First-principles data

compound  symmetry  case  theory  remark  result
B$_3$AlN$_4$  Cm  -  PBEsol  -  minimum optical phonon frequency ω$_{min}$ at the Γ point (imaginary modes negative) 248.6 1/cm; one-third of the trace of the high-frequency dielectric tensor 7.109; mean long-wavelength refractive index 2.666
MgGaAlO$_4$  P4$_1$22  -  r²SCAN  -  bulk modulus K 206 GPa
Bi$_2$InGaC$_2$O$_2$  P3m1  -  HLE17  doubtful  average electron effective mass 0.23 m_e
CdZnGe2As4  I-4  -  r2SCAN + SOC  The undoped crystal's own electrons and holes change the coefficient by 10 μV/K or more up to 10¹⁹ per cm³ at 600 K and up to 10¹⁹ at 900 K, and the second set's often at heavier doping and lower temperature too. Those values, of which some even have their sign reversed, hang on the gap, and on giving electrons and holes the same relaxation time. r2SCAN usually makes a gap too narrow. HSE06 gives these bands a gap of 0.69 eV  undoped electrical conductivity over relaxation time at 300 K 0.0068 ×10¹⁸ per Ω m s; undoped electrical conductivity over relaxation time at 600 K 0.20 ×10¹⁸ per Ω m s; undoped electrical conductivity over relaxation time at 900 K 0.75 ×10¹⁸ per Ω m s
AgCuInGaTe$_4$  I$\bar{4}$  -  r2SCAN+rVV10  -  theoretical direct band gap 0.17 eV
(001)-oriented double perovskite Ca$_2$InTaO$_6$ surface  -  -  r²SCAN  -  surface energy 1.32 J/m^2
MoCoIr$_2$  Cmcm  -  r²SCAN  -  main component V$_{zz}$ of the EFG tensor at Mo -2.88 ×10²¹ V/m²; absolute value of the nuclear quadrupole coupling constant of molybdenum 1.53 MHz; highest NQR transition frequency for Mo 0.449 MHz; main component V$_{zz}$ of the EFG tensor at Co -1.78 ×10²¹ V/m²; EFG asymmetry (Co) 0.51
Sr$_2$GdWO$_6$  C2/m  -  HSE06  -  theoretical direct band gap 1.31 eV
Ba$_2$TiOF$_6$  Cc  hydrogen at an interstitial site (H$_{i}$), optimal growth conditions for forming the defect  r2SCAN with HSE06 band edges  further charges may be stable  formation energy ΔE$_f$ with the Fermi level at the center of the bandgap -0.52 eV
V$_7$S$_8$  P$\bar{1}$  -  r²SCAN  -  average partial charge on vanadium by Bader partitioning 1.37 e; average partial charge on sulfur by Bader partitioning -1.20 e
Y$_2$Ni$_2$Ge$_3$  Cmcm  -  r²SCAN  -  volume-normalised absorption cross-section of a small spherical particle in water over 400–700 nm 13 μm²/μm³; volume-normalised absorption cross-section of a small spherical particle in water over 700–1350 nm 5.2 μm²/μm³
NaAlGe  P4/nmm  -  r2SCAN + SOC  The undoped crystal's own electrons and holes change the coefficient by 10 μV/K or more up to 10²⁰ per cm³ at 300 K, up to 10²¹ at 600 K and up to 10²¹ at 900 K, and the second set's often at heavier doping and lower temperature too. Those values hang on the overlap, and on giving electrons and holes the same relaxation time. r2SCAN can close a real gap. HSE06 gives these bands no gap  thermoelectric power of the undoped crystal at 300 K with density-of-states scattering -44 μV/K; thermoelectric power of the undoped crystal at 600 K with density-of-states scattering -54 μV/K; thermoelectric power of the undoped crystal at 900 K with density-of-states scattering -40 μV/K